When Ir3S8 (R-3) is calculated with DFT (r2SCAN), the unit cell volume (hexagonal axes, Z = 3) is 551.4 Å³ and the volume per atom is 16.71 Å³. We ran DFT-PBEsol on TaO (#166) and found that its unit cell volume (hexagonal axes) is 65.12 Å³ and its number of atoms in the cell is 6. When WVNbSi6 (#42) is calculated with DFT-PBEsol, the unit cell volume is 485.3 Å³ and the number of formula units Z is 4. We ran PET-OMat-S (machine-learned potential) on Ga3Al2P2Sb3 (R3m) and found that its unit cell volume (hexagonal axes, 30 atoms) is 787.0 Å³. We ran GFN1-xTB (tight binding) on Al3BP4 (#115) and found that its unit cell volume is 152.2 Å³ and its number of atoms in the cell is 8. We ran optPBE-vdW on ZnCu (Fd-3m) and found that its unit cell volume (32 atoms) is 427.4 Å³. When Pd6Pt3Al2Li (#12) is calculated with DFT-PBEsol, the unit cell volume (24 atoms) is 341.6 Å³ and the volume per atom is 14.23 Å³. When Nb3AlC (Cmcm) is calculated with DFT-PBEsol, the unit cell volume is 295.6 Å³ and the number of atoms in the cell is 20.